First-principles data

Task: estimate the GW (G0W0 from r²SCAN) result for Ba2HfSiO6 in Fm-3m.
Answer: calculated VBM–CBM gap 6.35 eV